First-principles data

Hf2Ir in I4/mcm was studied in DFT (LDA), where its near-Fermi-level density of states (DOS, window half-width ≈ 0.4 eV) equals 0.987 states/eV per atom. Within AM05, α-elemental chromium (remark: doubtful) is found to have a near-Fermi-level density of states (DOS, window half-width ≈ 0.4 eV) of 0.742 states/eV per atom. Within AM05, ZrTi in P-3m1 (2 + 2 superlattice) is found to have a near-Fermi-level density of states (DOS, window half-width ≈ 0.4 eV) of 1.181 states/eV per atom. Within LAK, CrMo3 in Fm-3m is found to have a near-Fermi-level density of states (DOS, window half-width ≈ 0.4 eV) of 0.584 states/eV per atom and a mixing enthalpy (reference states: Cr and Mo, both in space group Im-3m) of 61.65 meV atom⁻¹.